First-principles data

We ran r2SCAN+rVV10 on monoclinic LiBiBr4 in C2/m and found that its formation energy is -1.1 eV per atom.